compound & symmetry & system & functional & remark & result \\
\hline
hexagonal CsO₂Sc & P6₃/mmc, hexagonal & - & r²SCAN+rVV10 & - & mass per unit volume 5.47 g/cc; signed distance to the hull of all other phases (positive above) 77 meV atom⁻¹; cohesive energy 5.56 eV atom⁻¹ \\
a-Co₀.₇₄B₀.₂₆ & - & - & r2SCAN & a learned potential made the glass & mass density ρm 8.209 g/cc; mean number of nearest neighbours 12.065; bond length averaged over all bonds 2.367 Å; formation energy E_f 0.006 eV atom⁻¹ \\
non-crystalline Ti₀.₄₅Hf₀.₃₄Nb₀.₂₁O₂.₁₀₅ & - & - & r²SCAN+rVV10 & a learned potential made the glass & mass density ρm 6.062 g/cc; Young's modulus 121.541 GPa; mean cationic coordination number ⟨CN⟩ 5.995; bond length averaged over all bonds 2.015 Å; formation energy E_f -3.341 eV atom⁻¹ \\
amorphous Zr63Ta20La17 oxide & - & - & r²SCAN+rVV10 & a learned potential made the glass & mass density ρm 6.183 g/cc; Young's modulus 118.629 GPa; mean cationic coordination number ⟨CN⟩ 6.541; bond length averaged over all bonds 2.183 Å; formation energy E_f -3.566 eV atom⁻¹ \\
monoclinic N₈Sc₃Ti₄W & Cm, monoclinic & - & r2SCAN & - & mass per unit volume 6.36 g/cc; cohesive energy 6.64 eV atom⁻¹; DOS at EF 0.29 per eV per atom \\
monoclinic CSi₄Ta₂Zr₄ & C2/m, monoclinic & - & r2SCAN & - & mass per unit volume 6.870 g/cc; ⟨dNN⟩ 2.401 Å; unit cell dimension a 6.477 Å; lattice constant b 10.79 Å; unit cell dimension c 6.324 Å; lattice parameter β (conventional cell) 111.5 ° \\
In3Bi & R-3 & no spin & r²SCAN+rVV10 & - & mass per unit volume 8.12 g/cc; cohesive energy 2.61 eV atom⁻¹; DOS at EF 0.448 per eV per atom \\
tetragonal AlMnSi & P4/nmm, tetragonal & - & r2SCAN & - & mass per unit volume 5.11 g/cc; signed distance to the hull of all other phases (positive above) -51 meV atom⁻¹; cohesive energy 4.15 eV atom⁻¹ \\
CuBe & Pm-3m & - & PBEsol & - & mass per unit volume 6.38 g/cc; signed distance to the hull of all other phases (positive above) -9 meV atom⁻¹; DOS at EF 0.24 per eV per atom \\
Cd2Sn2AsP3 & C2 & - & r²SCAN+rVV10 & - & mass per unit volume 5.06 g/cc; signed distance to the hull of all other phases (positive above) 2 meV atom⁻¹; cohesive energy 3.07 eV atom⁻¹ \\
non-crystalline Ge₀.₃₆Si₀.₁₄Te₀.₅ & - & - & a learned potential & - & ρ_mass 4.871 g/cc; total atomic number density 31.248 atoms/nm³; mean number of nearest neighbours per atom 3.045 \\
amorphous Hf54Mg34Si12 oxide & - & - & r²SCAN+rVV10 & a learned potential made the glass & mass density ρm 6.934 g/cc; Young's modulus 127.490 GPa; mean cationic coordination number ⟨CN⟩ 5.522; bond length averaged over all bonds 2.037 Å; formation energy E_f -3.421 eV atom⁻¹ \\
non-crystalline Zn₀.₅₅Sn₀.₂₁Ga₀.₁₃Al₀.₁₁O₁.₃₃ & - & - & r²SCAN+rVV10 & a learned potential made the glass & dens. 5.59 g/cc \\
Ti7Ta8SnC16 & P-1 & - & r2SCAN & - & mass per unit volume 10.03 g/cc; signed distance to the hull of all other phases (positive above) 153 meV atom⁻¹; cohesive energy 7.61 eV atom⁻¹; DOS at EF 0.29 per eV per atom \\
cubic AuGa₂ & Fm-3m, cubic & - & r2SCAN & - & mass per unit volume 9.85 g/cc; signed distance to the hull of all other phases (positive above) -79 meV atom⁻¹; cohesive energy 3.26 eV atom⁻¹; DOS at EF 0.28 per eV per atom \\
Rh3SbTe5 & P212121 & - & r²SCAN+rVV10 & - & mass per unit volume 8.80 g/cc; signed distance to the hull of all other phases (positive above) 20 meV atom⁻¹; cohesive energy 4.13 eV atom⁻¹; DOS at EF 0.59 per eV per atom \\